Simulation summary

compound, space group, functional, remark, RPA formation energy [eV/atom], observed
SnO2, "I-42d, tetragonal", the RPA on formation and cohesion (on r2SCAN's orbitals), from white Sn, -1.47, "SnO2 (tetragonal, P42/mnm): formation enthalpy -1.995 eV/atom (298.15 K)"